Calculated properties

## CuBSe2 (Pna21)
HSE06+D3 results
magnetic moment: 0.00 μB/formula unit

## Ca5Ga6O14 (Cmc21)
PBE0 results
net magnetic moment: 0.00 μB per formula unit

## Mn3Pt (P-4m2)
r²SCAN results
total magnetic moment: 0.00 μB/formula unit

## MnNiGa2 (P4/mmm)
GGA-PBEsol results
remark: other calculations of this phase find no net moment
net magnetisation per formula unit: 2.07 μB